Simulation summary

formula; space group; system; expt.; functional; remark; result
monoclinic AsP7Sr5; Cm; -; -; LDA; -; directional harmonic mean hole mass ⟨1/m_h*⟩⁻¹ 0.603 m0
CdZn2Te3; Cc; -; -; r²SCAN+SOC; -; "intrinsic σ/τ along the most conductive axis at 900 K 0.0011 ×10¹⁸ per Ω m s; second-largest eigenvalue of the σ/τ tensor at zero doping and 900 K 0.0011 ×10¹⁸ per Ω m s; electrical conductivity divided by relaxation time (undoped, third-best conducting axis, 900 K) 0.0011 ×10¹⁸ per Ω m s"
tetragonal Ag4BaO3; I-4; -; -; r²SCAN; -; calculated electronic band gap 0.9 eV
α-PbO; P4/nmm; +2% uniaxial strain along [100], other dimensions held; -; LDA; doubtful; directional harmonic mean hole mass ⟨1/m_h*⟩⁻¹ 2.020 m0
trigonal Ba3H9Li2Na; P-3m1; temp. 300 K; -; r²SCAN; -; "lattice thermal conductivity 3.7 W m⁻¹ K⁻¹; κ_L (isotopically pure) 3.8 W m⁻¹ K⁻¹; phonon thermal conductivity for a grain size of 100 nm 2.7 W m⁻¹ K⁻¹; phonon thermal diffusivity 2.0 mm²/s; volumetric heat capacity at constant volume 1.84 MJ/(m³ K); heat-capacity-weighted anharmonic linewidth-to-frequency ratio in percent 4.9"
orthorhombic Ga2O5Si; Pnma; at 3 GPa; -; PBEsol; -; electron band mass 0.35 m0
tetragonal BaNb4O12Sr3; P4/mmm; -; -; r²SCAN; -; "lightness in the CIE L*a*b* color space 63; a* value 55; color parameter b* 63; CIELAB chroma C* 83"
Pr2(I2O6)(IO3)4; P21/c; -; Pr(IO3)3 (phase not stated): formation enthalpy = -333.8 kcal/mol (298 K); r²SCAN; -; formation energy per atom -1.0 eV atom⁻¹
NiBi2O6; Pnnm; -; -; r²SCAN; -; "cell length a 5.298 Å; b-axis length 5.574 Å; c 8.448 Å"
triclinic NbO8Ta2; P-1; -; -; r²SCAN; -; "shear modulus 64 GPa; E 174 GPa"
hexagonal As2GeHf3Ru3; P-62m; -; -; r²SCAN; -; compression modulus 210 GPa
orthorhombic K3O4Ta; Fmm2; -; -; r²SCAN; -; "energy above the convex hull 37 meV/atom; cohesive energy of the solid 5.16 eV atom⁻¹; volumetric mass density 4.03 g/cc; formation enthalpy with spin-orbit coupling -2.421 eV atom⁻¹"